DFT results

compound & space group & system & method & remark & result & experiment \\
\hline
ZnIn$_{2}$ & #225 & Sn at the In position (Sn$_\text{In}$), 1 of 16 replaced & vdW-DF-cx & doubtful & near-Fermi-level density of states (DOS, window half-width ≈ 0.4 eV) 0.320 states/eV per atom & - \\
MgSiP2 & Pna21 & - & DFT (r2SCAN) & - & electron mass parallel to the a-axis 0.34 m_0; electron m* (∥ b) 0.67 m_0; m$_{e}$* along c 1.9 m_0 & - \\
ilmenite NiTiO3 & R-3 & +4.5% uniaxial strain along [1-100], other dimensions held & r²SCAN0 & not the ground state & largest single-site spin moment (m$_{max}$) 1.778 μB & unstrained NiTiO3 (trigonal, R-3): ordered moment = 2.2 μB (for Ni, 4.2 K) \\
Ca$_{2}$Cu$_{3}$Zn$_{2}$ & #12 & - & DFT (r2SCAN) & - & mean Bader charge on calcium atoms 1.34 e; mean Bader charge on copper atoms -0.61 e; mean Bader charge on zinc atoms -0.43 e & - \\
W2RhPt6 & C2/m & - & DFT (r2SCAN) & - & theoretical band gap in the presence of spin-orbit coupling 0.00 eV & - \\
CdAu$_{2}$O$_{4}$ & #88 & - & DFT (r2SCAN) & - & mean Bader charge on cadmium atoms 1.39 e; mean Bader charge on gold atoms 1.14 e; mean Bader charge on oxygen atoms -0.92 e & - \\
Bi$_{3}$SbTe$_{6}$ & #166 & mobile electrons & r²SCAN + SOC & The undoped crystal's own electrons and holes change the coefficient by 10 μV/K or more up to 10¹⁹ per cm³ at 300 K, up to 10¹⁹ at 600 K and up to 10²⁰ at 900 K, and the second set's often at heavier doping and lower temperature too. Those values, of which some even have their sign reversed, hang on the gap, and on giving electrons and holes the same relaxation time. r2SCAN usually makes a gap too narrow. HSE06 gives these bands a gap of 0.12 eV & (S²σ/τ)_max at T = 300 K 6.9 ×10¹⁰ W/(m K² s); (S²σ/τ)_max at T = 600 K 19 ×10¹⁰ W/(m K² s); (S²σ/τ)_max at T = 900 K 31 ×10¹⁰ W/(m K² s) & - \\
Cr2(SO4)3 & R-3 & - & SCAN & - & spin moment of chromium 2.39 μB & - \\
Lu$_{3}$CuO$_{6}$ & #2 & - & r²SCAN+D4 & - & V/N 12.1 Å^3/atom & - \\
Y$_{2}$MgHfO$_{6}$ & #146 & - & DFT (r2SCAN) & - & E above hull 66 meV/atom; cohesive energy per atom 6.96 eV per atom; density 6.24 g/cm^3; ΔH$_{f}$ (incl. SOC) -3.628 eV per atom & - \\
CaHfCu$_{4}$Al$_{2}$ & #187 & - & DFT (r2SCAN) & - & interband contribution to ε$_{2}$ at 3 eV 12; interband contribution to ε$_{2}$ at 5 eV 7.1 & - \\
beta-MnTe$_{2}$O$_{5}$ & - & - & r²SCAN+U & - & mean Bader charge on manganese atoms 1.60 e; mean Bader charge on tellurium atoms 2.37 e; mean Bader charge on oxygen atoms -1.27 e & - \\
BaAl$_{2}$Te$_{4}$ & #125 & temp. 300 K & r²SCAN+rVV10 & - & median v$_{g}$ (heat carriers, lowest-κ direction) 1.1 km s⁻¹; median heat-carrier lifetime in the least thermally conductive direction 19 ps & - \\
Y2MnO2Se2 & Cmc21 & - & r²SCAN shifted to the HSE06 gap & - & theoretical offset of the absorption onset above the band gap 0.08 eV; photon energy hν at the 10 per micron onset of direct absorption 2.79 eV; α at 589 nm (direct transitions only) 0.00 per μm; theoretical maximum power conversion efficiency of a 0.5 μm thick solar cell from direct absorption 7.8 % & - \\
PbIn2UBr8 & P-1 & - & r²SCAN+U & - & m$_{h}$* at 18° from [111] 1.9 m_0; m$_{h}$* at 24° from [01−1] 2.2 m_0; m$_{h}$* at 14° from [10−1] 7.3 m_0 & - \\
Pd$_{2}$Ag$_{3}$ & #11 & - & DFT (r2SCAN) & - & distance between the nearest palladium and silver atoms 2.69 Å; nearest-neighbour spacing d(Pd–Pd) 2.70 Å; nearest-neighbour spacing d(Ag–Ag) 2.75 Å & - \\
L12-ordered Pt$_{3}$Cu & - & - & DFT (r2SCAN) & - & interband contribution to ε$_{2}$ at 3 eV 9.9; interband contribution to ε$_{2}$ at 5 eV 4.3 & - \\
MoPt & #38 & - & DFT (r2SCAN) & - & ε$_{1}$ at 633 nm 7.2; imaginary part of the relative permittivity at 633 nm 39 & - \\
Re$_{2}$P/GaSb(110) metal-semiconductor junction & - & - & DFT (r2SCAN) & - & areal energy density of the interface 1.50 J m-2 & - \\
Na2C6O4Br2·4H2O & P-1 & electrons & HSE06 + SOC & The electrons are so heavy that they may hop rather than move in bands, which the calculation assumes & S (600 K, doping 1e+18 cm⁻³) -732 μV/K; S (600 K, doping 1e+19 cm⁻³) -533 μV/K; S (600 K, doping 1e+20 cm⁻³) -334 μV/K; S (600 K, doping 1e+21 cm⁻³) -126 μV/K & - \\
LuCdF$_{5}$ & #15 & - & PBE0, of the electrons alone, at long wavelengths & - & birefringence Δn 0.023; optical refractive index 1.452 & - \\
AgBC$_{4}$P$_{4}$ & #215 & - & DFT (r2SCAN) & - & E$_{f}$ 0.94 eV per atom & - \\
Ni4RhPt5 & P4/mmm & - & DFT (r2SCAN) & - & shear modulus μ 106 GPa; Young's modulus 277 GPa; Poisson ratio (ν) 0.31; density 16.2 g/cm^3; B 238 GPa; universal elastic anisotropy index 0.48 & - \\
Sr$_{3}$MgIn$_{2}$ & #65 & - & DFT (r2SCAN) & - & interband contribution to ε$_{2}$ at 3 eV 5.3; interband contribution to ε$_{2}$ at 5 eV 3.0 & - \\
Ta$_{4}$VMo$_{5}$ & #123 & - & DFT (r2SCAN) & metallic, and in good metals electrons carry most of the heat & ratio of bulk to shear moduli (K/G) 3.34; v$_{l}$ 5.10 km s⁻¹; transverse sound velocity 2.36 km s⁻¹; Debye-averaged speed of sound 2.66 km s⁻¹; Debye temp. 313 K; minimum phonon thermal conductivity 0.85 W/m-K & - \\
Ti6TaMoGe4 & C2/m & - & DFT (LDA) & - & theoretical band gap 0.00 eV & - \\
C54 RuAl2 & - & Cl substituting for Ru, 1 in 8 & hybrid DFT (HSE06) & doubtful & net spin magnetization integrated over the cell 0.250 μB; largest single-site spin moment (m$_{max}$) 0.043 μB & - \\
Pd8AuSn6 & R-3 & - & DFT (r2SCAN) & - & Pd 4d contribution to N(E$_{F}$) in states per eV per Pd atom 0.23; Au 5d contribution to N(E$_{F}$) in states per eV per Au atom 0.10; Sn 5s contribution to N(E$_{F}$) in states per eV per Sn atom 0.099; Sn 5p contribution to N(E$_{F}$) in states per eV per Sn atom 0.40 & - \\
MgTi$_{2}$(PO$_{4}$)$_{3}$ & #167 & (10-14) face, O termination above TiO, from the bulk band edges & DFT (r2SCAN) & - & surface EA 4.35 eV & - \\
Fe7C3 & Pnma & - & vdW-DF3-opt2 & - & spin moment of iron 1.80 μB & - \\
half-Heusler HfRuSb & - & - & DFT (r2SCAN) & - & DOS at E$_{F}$ with SOC 1.15 per eV per atom & - \\
Rb$_{2}$BaZn$_{2}$S$_{4}$ & #12 & - & r²SCAN+rVV10 & - & EFG tensor eigenvalue V$_{zz}$ for Rb 2.16 ×10²¹ V/m²; η$_{Q}$(Rb) 0.56; size of the Rb NMR quadrupolar coupling C$_{Q}$ 6.97 MHz; highest nuclear quadrupole resonance frequency of rubidium 3.66 MHz; EFG tensor eigenvalue V$_{zz}$ for Ba 13.6 ×10²¹ V/m²; η$_{Q}$(Ba) 0.80 & - \\